Calculated properties

Q: What does hybrid DFT (HSE06) give for SrCu2S2 (P-3m1)?
A: The unit cell volume (5 atoms) is 94.51 Å³.

Task: estimate the DFT-PBEsol result for VS (Pnma).
Answer: unit cell volume 103.9 Å³ and number of formula units Z 4

Q: What does DFT-PBE give for TlAlO2 (Fd-3m)?
A: The unit cell volume (32 atoms) is 530.4 Å³.

Task: estimate the PET-OMat-S (machine-learned potential) result for FeCoMn4 (P21/m).
Answer: unit cell volume 132.7 Å³ and number of atoms in the cell 12

Task: estimate the PET-OMat-S (machine-learned potential) result for AlTaO4 (Cmc21).
Answer: unit cell volume 293.9 Å³ and number of atoms in the cell 24

Q: What does Stillinger-Weber (force field) give for Cd2SSe (R3m)?
A: The unit cell volume (hexagonal axes) is 314.8 Å³ and the number of formula units Z is 3.

Q: What does DFT (r2SCAN) give for Mg3Ni4ScTi8O24 (R-3)?
A: The unit cell volume (hexagonal axes, 240 atoms) is 2455 Å³ and the volume per atom is 10.23 Å³.

Q: What does r2SCAN+D3(BJ) give for Cd5MgS3Se3 (P3m1)?
A: The unit cell volume (Z = 1) is 315.1 Å³.

Task: estimate the rev-vdW-DF2 result for Hf3ZrS4Se4 (P-3m1).
Answer: unit cell volume 281.5 Å³ and number of formula units Z 1

Q: What does DFT-PBEsol give for Mg2BeCd3Se6 (P3m1)?
A: The unit cell volume (Z = 1) is 308.0 Å³.

Q: What does r2SCAN+rVV10 give for HfZrSnO6 (P42nm)?
A: The unit cell volume is 224.1 Å³, the number of formula units Z is 2 and the volume per atom is 12.45 Å³.

Task: estimate the DFT (LDA) result for PbTe (P63/mmc).
Answer: unit cell volume (Z = 2) 132.7 Å³

Task: estimate the MACE-MPA-0 (machine-learned potential) result for α-quartz SiO2 (P3221).
Answer: unit cell volume (Z = 3) 120.4 Å³

Q: What does SevenNet-0 (machine-learned potential) give for NaS (Cmce) (remark: doubtful: it relaxed to a cell whose proportions differ from the given one's by over 8%)?
A: The unit cell volume is 386.3 Å³ and the number of atoms in the cell is 16.

Task: estimate the rev-vdW-DF2 result for W2SeTe3 (P21/m).
Answer: unit cell volume 292.4 Å³ and number of formula units Z 2

Q: What does DFT (r2SCAN) give for TcCoIn (I4mm)?
A: The unit cell volume (6 atoms) is 88.86 Å³.